| compound | symmetry | theory | result |
|---|---|---|---|
| Nb₂Ge | I4/mcm | DFT (r2SCAN) | states at the Fermi level per eV per atom of its element (Nb 4d) 0.81; states at the Fermi level per eV per atom of its element (Ge 4s) 0.010; states at the Fermi level per eV per atom of its element (Ge 4p) 0.065 |
| Ti₆ZnIn | Pm-3 | DFT (r2SCAN) | states at the Fermi level per eV per atom of its element (Ti 3d) 0.62; states at the Fermi level per eV per atom of its element (Zn 3d) 0.015; states at the Fermi level per eV per atom of its element (In 5s) 0.018; states at the Fermi level per eV per atom of its element (In 5p) 0.18 |
| Nb₂RhAu | P4/mmm | DFT (r2SCAN) | states at the Fermi level per eV per atom of its element (Nb 4d) 1.09; states at the Fermi level per eV per atom of its element (Rh 4d) 0.45; states at the Fermi level per eV per atom of its element (Au 5d) 0.14 |
| Ba₃Rh₂ | R-3 | DFT (r2SCAN) | states at the Fermi level per eV per atom of its element (Ba 5d) 0.32; states at the Fermi level per eV per atom of its element (Rh 4d) 0.39 |
| YPt₆Ga₄ | P-6m2 | DFT (r2SCAN) | states at the Fermi level per eV per atom of its element (Y 4d) 0.68; states at the Fermi level per eV per atom of its element (Pt 5d) 0.35; states at the Fermi level per eV per atom of its element (Ga 4s) 0.066; states at the Fermi level per eV per atom of its element (Ga 4p) 0.32 |
| La₃InGe₂ | Immm | DFT (r2SCAN) | states at the Fermi level per eV per atom of its element (La 5d) 0.92; states at the Fermi level per eV per atom of its element (La 4f) 0.080; states at the Fermi level per eV per atom of its element (In 5s) 0.14; states at the Fermi level per eV per atom of its element (In 5p) 0.32; states at the Fermi level per eV per atom of its element (Ge 4s) 0.019; states at the Fermi level per eV per atom of its element (Ge 4p) 0.29 |
| VZn2 | Cmcm | DFT (r2SCAN) | states at the Fermi level per eV per atom of its element (V 3d) 0.68; states at the Fermi level per eV per atom of its element (Zn 3d) 0.008 |
| Ni₂In₂Ga | Immm | DFT (r2SCAN) | states at the Fermi level per eV per atom of its element (Ni 3d) 0.52; states at the Fermi level per eV per atom of its element (In 5s) 0.062; states at the Fermi level per eV per atom of its element (In 5p) 0.23; states at the Fermi level per eV per atom of its element (Ga 4s) 0.073; states at the Fermi level per eV per atom of its element (Ga 4p) 0.20 |
| Ca₅Al₄ | C2/m | DFT (r2SCAN) | states at the Fermi level per eV per atom of its element (Ca 3d) 0.42; states at the Fermi level per eV per atom of its element (Al 3p) 0.74 |
| Li3PaPu2Te6 | C2/m | r²SCAN+rVV10 | states at the Fermi level per eV per atom of its element (Pa 6d) 0.38; states at the Fermi level per eV per atom of its element (Pa 5f) 0.82; states at the Fermi level per eV per atom of its element (Pu 6d) 0.20; states at the Fermi level per eV per atom of its element (Pu 5f) 3.89; states at the Fermi level per eV per atom of its element (Te 5s) 0.004; states at the Fermi level per eV per atom of its element (Te 5p) 0.034 |
| Mg₂Au₃Zn | P4/mmm | DFT (r2SCAN) | states at the Fermi level per eV per atom of its element (Au 5d) 0.048; states at the Fermi level per eV per atom of its element (Zn 3d) 0.004 |
| Ca₂ScSe₃ | Fddd | DFT (r2SCAN) | states at the Fermi level per eV per atom of its element (Ca 3d) 0.29; states at the Fermi level per eV per atom of its element (Sc 3d) 1.72; states at the Fermi level per eV per atom of its element (Se 4p) 0.049 |
| Ba3Au2Al3 | Cmcm | DFT (r2SCAN) | states at the Fermi level per eV per atom of its element (Ba 5d) 0.67; states at the Fermi level per eV per atom of its element (Au 5d) 0.092; states at the Fermi level per eV per atom of its element (Al 3p) 0.71 |
| Ba₄Ge₂Bi₅ | P2/m | r²SCAN+rVV10 | states at the Fermi level per eV per atom of its element (Ba 5d) 0.27; states at the Fermi level per eV per atom of its element (Ge 4s) 0.087; states at the Fermi level per eV per atom of its element (Ge 4p) 0.39; states at the Fermi level per eV per atom of its element (Bi 6s) 0.032; states at the Fermi level per eV per atom of its element (Bi 6p) 0.47 |
| Ba₂ZnIn₃Al₄ | P-4m2 | DFT (r2SCAN) | states at the Fermi level per eV per atom of its element (Ba 5d) 0.26; states at the Fermi level per eV per atom of its element (Zn 3d) 0.008; states at the Fermi level per eV per atom of its element (In 5s) 0.027; states at the Fermi level per eV per atom of its element (In 5p) 0.20; states at the Fermi level per eV per atom of its element (Al 3p) 0.25 |
| SrRh₂Zn₉ | I4₁/amd | DFT (r2SCAN) | states at the Fermi level per eV per atom of its element (Sr 4d) 0.64; states at the Fermi level per eV per atom of its element (Rh 4d) 0.54; states at the Fermi level per eV per atom of its element (Zn 3d) 0.010 |
| NbNi₄In | Cmcm | DFT (r2SCAN) | states at the Fermi level per eV per atom of its element (Nb 4d) 0.27; states at the Fermi level per eV per atom of its element (Ni 3d) 0.22; states at the Fermi level per eV per atom of its element (In 5s) 0.020; states at the Fermi level per eV per atom of its element (In 5p) 0.26 |
| AgNiS₂ | R-3m | DFT (r2SCAN) | states at the Fermi level per eV per atom of its element (Ag 4d) 0.078; states at the Fermi level per eV per atom of its element (Ni 3d) 0.62; states at the Fermi level per eV per atom of its element (S 3p) 0.55 |
| Pt₂Cu₂Au₃ | P-1 | DFT (r2SCAN) | states at the Fermi level per eV per atom of its element (Pt 5d) 0.45; states at the Fermi level per eV per atom of its element (Cu 3d) 0.11; states at the Fermi level per eV per atom of its element (Au 5d) 0.10 |
| Mg8CuAg2 | C2/m | DFT (r2SCAN) | states at the Fermi level per eV per atom of its element (Cu 3d) 0.042; states at the Fermi level per eV per atom of its element (Ag 4d) 0.020 |
| Dy₃PbC | Pm-3m | DFT (r2SCAN) | states at the Fermi level per eV per atom of its element (Dy 5d) 0.62; states at the Fermi level per eV per atom of its element (Pb 6s) 0.015; states at the Fermi level per eV per atom of its element (Pb 6p) 0.038; states at the Fermi level per eV per atom of its element (C 2p) 0.069 |
| Ca3Zn9In2 | Immm | DFT (r2SCAN) | states at the Fermi level per eV per atom of its element (Ca 3d) 0.57; states at the Fermi level per eV per atom of its element (Zn 3d) 0.007; states at the Fermi level per eV per atom of its element (In 5s) 0.053; states at the Fermi level per eV per atom of its element (In 5p) 0.39 |
| Ca₄TiTa₃N₈ | R-3m | DFT (r2SCAN) | states at the Fermi level per eV per atom of its element (Ca 3d) 0.17; states at the Fermi level per eV per atom of its element (Ti 3d) 1.02; states at the Fermi level per eV per atom of its element (Ta 5d) 0.65; states at the Fermi level per eV per atom of its element (N 2p) 0.11 |
| Rh2TaSi | Cmcm | DFT (r2SCAN) | states at the Fermi level per eV per atom of its element (Rh 4d) 0.30; states at the Fermi level per eV per atom of its element (Ta 5d) 0.48; states at the Fermi level per eV per atom of its element (Si 3p) 0.22 |